When ZnSrBaSe3 (space group Pnma, orthorhombic) is calculated with r2SCAN+rVV10, the V/N is 28.1 A^3/atom.

When CaCu2GeTe4 (space group I-42m, tetragonal) (-1.6% biaxial strain in the (100) plane) is calculated with GGA-PBEsol, the V/N is 29.2 A^3/atom.

When Ag2InAl (space group C2/m) is calculated with r²SCAN, the V/N is 18.7 A^3/atom.

We ran LAK on AlGe2Sb (space group I-42d, tetragonal) and found that its V/N is 27.8 A^3/atom.

We ran r2SCAN+rVV10 on C4H8N2O2Se (space group P-1, triclinic) (-3% uniaxial strain along [010]) and found that its V/N is 9.4 A^3/atom.

We ran r²SCAN on CdTl2Te2 (space group P21/m, monoclinic) and found that its V/N is 36.9 A^3/atom.

We ran r2SCAN+rVV10 on Cs8Ga7TcO16(OH)4 (space group P1) and found that its V/N is 16.8 A^3/atom.

We ran r²SCAN on Rh5LaP3 (space group Cmcm, orthorhombic) and found that its V/N is 15.8 A^3/atom.